First-principles data

Formula; Symmetry; System; Theory; Remark; Result
SnF4 (tin(IV) fluoride); I4/mmm; Ga atom occupying a Sn lattice site (GaSn), in the growth that favours it most; r²SCAN+rVV10 with HSE06 band edges; further charges may be stable; defect formation energy with EF halfway between the VBM and CBM 1.24 eV
Sr3In8Ga3; Immm; -; r2SCAN; -; "reflectance trough wavelength 650 nm; reflectance at the local minimum of the reflection spectrum 62 %"
Mg2Ti(CN2)N2; P2/c; -; r²SCAN+rVV10; -; "D_calc 3.42 g/cm^3; E_compound − E_competing phases 29 meV per atom; cohesive energy (E_coh) 5.61 eV/atom"
Os/N-terminated diamond(100) stack; -; -; r²SCAN with HSE06 band edges; this method failed its lab check; "electron injection barrier 2.84 eV; hole injection barrier 2.45 eV"
Sc4GeC2; Cmcm; -; r2SCAN; -; net magnetic moment μ 0.1 μB/atom
Ba2AuZn3Al4; P-4m2; -; r2SCAN; -; "color coordinate L* 79; colour parameter a* 0.00; b* 2; CIELAB chroma C* 2"
Ca3MgCu3; P2_1/m; -; r2SCAN; -; V/N 25 Å³/atom
Pt2S2SeTe; Pm; -; LAK; doubtful: it includes the strain energy of another functional's geometry; enthalpy of formation -0.4 eV/atom
Pb3Zr2TiO9; Cm; -; r2SCAN; signs depend on the cell's orientation; "electronic part of the linear electro-optic coefficient r53 0.90 pm/V; electronic part of the linear electro-optic coefficient r11 0.99 pm/V; electronic part of the linear electro-optic coefficient r33 -0.25 pm/V; electronic part of the linear electro-optic coefficient r23 -0.32 pm/V; electronic part of the linear electro-optic coefficient r42 -0.32 pm/V; electronic part of the linear electro-optic coefficient r31 0.84 pm/V"
NbAsP; P4/nmm; -; PBEsol; -; V/N 16 Å³/atom
K3GdSi2O7; P6_3/mcm; -; r2SCAN; -; "distance to the convex hull 0.0 meV per atom; cohesive energy (E_coh) 5.67 eV/atom; D_calc 3.57 g/cm^3"
Li2AgInCl6; R3; -; r²SCAN shifted to the HSE06 gap; -; "n(E ⊥ c) at 589 nm 1.87; nc(589 nm) 1.86"